First-principles data

monoclinic Cl3IInNaRb2 in Pm, No. 6 was studied in r2SCAN meta-GGA, where its cell volume V (8 atoms) equals 284.2 Å³.
Within HSE06 hybrid DFT, monoclinic Mo3NbTi2 in Pm, No. 6 is found to have a cell volume V of 95.93 Å³, a number of formula units Z of 1 and a volume per atom of 15.99 Å³.
AuSn5Se4 in I4/m was studied in r2SCAN+rVV10, where its cell volume V (Z = 2) equals 505.6 Å³ and its volume per atom equals 25.28 Å³.
orthorhombic CdMgO5Zn3 in Imm2, No. 44 was studied in DFT (PBEsol), where its cell volume V equals 251.1 Å³, its number of formula units Z equals 2 and its volume per atom equals 12.56 Å³.
Within r2SCAN meta-GGA, monoclinic Na2O3Pd in C2/m, No. 12 is found to have a cell volume V of 264.5 Å³, a number of formula units Z of 4 and a volume per atom of 11.02 Å³.
RbCu2PSe4 in P3121 was studied in r2SCAN meta-GGA, where its cell volume V (Z = 3) equals 577.7 Å³.
tetragonal niobium arsenide (NbAs) in I41md, No. 109 was studied in r2SCAN meta-GGA, where its cell volume V equals 140.6 Å³, its number of formula units Z equals 4 and its volume per atom equals 17.57 Å³.
monoclinic N3Sc2Y in P2/m, No. 10 was studied in SevenNet-l3i5 (machine-learned potential), where its cell volume V (12 atoms) equals 152.3 Å³ and its volume per atom equals 12.70 Å³.
FePdCo2 in I4/mmm was studied in EAM (force field), where its cell volume V equals 98.73 Å³, its number of formula units Z equals 2 and its volume per atom equals 12.34 Å³.
Within DFT-LDA, triclinic Hf2PtS8Zr in P-1, No. 2 is found to have a cell volume V of 238.9 Å³ and a number of formula units Z of 1.
Within HSE06 hybrid DFT, monoclinic lutetium pyrogermanate (Lu2Ge2O7) in C2/m, No. 12 is found to have a cell volume V of 300.5 Å³ and a number of atoms in the cell of 22.
Within DFT (PBEsol), orthorhombic AsNTi3 in Cmcm, No. 63 is found to have a cell volume V (Z = 4) of 258.8 Å³.
Within r2SCAN+U, trigonal Cl9Cs3Fe2 in P-3m1, No. 164 is found to have a cell volume V of 401.7 Å³ and a number of atoms in the cell of 14.
Within r2SCAN meta-GGA, Sc3PtGa5 in P-62m is found to have a cell volume V of 156.6 Å³, a number of atoms in the cell of 9 and a volume per atom of 17.40 Å³.
monoclinic Al3Ni6TlY2 in C2/m, No. 12 was studied in PET-OMat-S (machine-learned potential), where its cell volume V (24 atoms) equals 376.8 Å³.
rhombohedral I2OsTh2 in R-3m, No. 166 was studied in r2SCAN+rVV10, where its cell volume V (hexagonal axes) equals 499.2 Å³ and its number of formula units Z equals 3.
monoclinic GeIn2O7Si in Cm, No. 8 was studied in DFT-LDA, where its cell volume V equals 267.0 Å³, its number of formula units Z equals 2 and its volume per atom equals 12.14 Å³.
trigonal Cd2MgSe3 in P-3m1, No. 164 was studied in MS0, where its cell volume V (6 atoms) equals 133.5 Å³.
rhombohedral HgSeTeZn in R3m, No. 160 was studied in MACE-MPA-0 (machine-learned potential), where its cell volume V (hexagonal axes, 12 atoms) equals 362.8 Å³.
Within optB88-vdW, tetragonal PbPtSeTe in P4/mmm, No. 123 is found to have a cell volume V (4 atoms) of 104.4 Å³.
Li2NbSbO6 in R-3 was studied in DFT (PBE), where its cell volume V (hexagonal axes) equals 323.7 Å³ and its number of atoms in the cell equals 30.
tetragonal CdGa2 in I4/mmm, No. 139 was studied in OFR2, where its cell volume V (Z = 2) equals 113.6 Å³.
Na3YBr6 in Fm-3m was studied in DFT (PBEsol), where its cell volume V equals 1350 Å³ and its number of atoms in the cell equals 40.
LaAuPd2 in R3m was studied in OFR2, where its cell volume V (hexagonal axes, Z = 3) equals 252.1 Å³.